DFT results

According to r²SCAN, KNaS2O7 (P-1) has an electron effective mass of 0.59 electron masses. At the PBEsol level, ScIn3S6 (R-3) (+0.5% isotropic strain within the (10-10) plane) shows an electron effective mass of 0.15 electron masses. At the r²SCAN level, Ca3LaNP2 (Immm) shows an electron effective mass of 0.35 electron masses. According to r²SCAN+rVV10, C18H14ClN3O3 (P-1) has an electron effective mass of 5.90 electron masses. According to LDA, BeInAlSe2S2 (C2) has an electron effective mass of 0.22 electron masses. At the HSEsol level, ZnHfO3 (R-3) shows an electron effective mass of 0.40 electron masses. At the r²SCAN+rVV10 level, SrMg3Cl8 (R-3m) shows an electron effective mass of 0.47 electron masses. At the r²SCAN level, SrHf4(PO4)6 (R-3) shows an electron effective mass of 9.50 electron masses. At the r²SCAN+rVV10 level, Tl2NpBr6 (P-31m) shows an electron effective mass of 26.00 electron masses. According to r²SCAN+rVV10, Cd2P2Se6 (cadmium phosphorus triselenide) (C2/m) has an electron effective mass of 0.22 electron masses. According to PBEsol, CdIn4P4S (R3m) has an electron effective mass of 0.05 electron masses. According to rev-vdW-DF2, Pb5Te2I6 (C2/m) has an electron effective mass of 0.49 electron masses. According to r²SCAN+rVV10, Os2OBr8 (C2/m) has an electron effective mass of 3.20 electron masses. At the r²SCAN level, Cd4Mg6TeS3Se6 (Pm) shows an electron effective mass of 0.19 electron masses. According to r²SCAN+D3(BJ)-ATM, RbAuSeS2 (C2/c) has an electron effective mass of 0.61 electron masses. At the vdW-DF-C09 level, ZnIn2GeO6 (R3) shows an electron effective mass of 0.18 electron masses. According to r²SCAN, K3DyY2O6 (C2/m) has an electron effective mass of 0.69 electron masses. At the PBEsol level, In3AlO6 (Cmc21) shows an electron effective mass of 0.18 electron masses. At the r²SCAN level, NaCr2RhO8 (C2/m) shows an electron effective mass of 1.30 electron masses. According to r²SCAN, half-Heusler ScAuPb has an electron effective mass of 0.53 electron masses. According to mBJ, CsCa2BiO5 (Immm) has an electron effective mass of 0.81 electron masses. At the r²SCAN+U level, Ca2MnInO5 (P21) shows an electron effective mass of 2.00 electron masses. According to r²SCAN, AcRhTeO6 (P312) has an electron effective mass of 2.00 electron masses. At the r²SCAN+rVV10 level, C15H14BrNO2 (P-1) shows an electron effective mass of 2.00 electron masses. According to r²SCAN, ScVO4 (scandium orthovanadate) (Cmcm) has an electron effective mass of 1.17 electron masses. According to r²SCAN+rVV10, Li2PbPdCl8 (P-1) has an electron effective mass of 1.10 electron masses. According to r²SCAN+D4, Mg2CdZn3Te6 (P3m1) has an electron effective mass of 0.14 electron masses. At the r²SCAN level, SiAs2O7 (P63/m) shows an electron effective mass of 0.54 electron masses. According to r²SCAN, Mg2AuInS4 (I-42m) has an electron effective mass of 0.22 electron masses. According to r²SCAN+rVV10, K2NiAs2 (Cmcm) has an electron effective mass of 0.31 electron masses. At the r²SCAN level, MgAl2Si6O16 (P1) shows an electron effective mass of 0.61 electron masses. At the AM05 level, Ca9TeSe2C9 (P-62m) (remark: doubtful) shows an electron effective mass of 1.23 electron masses.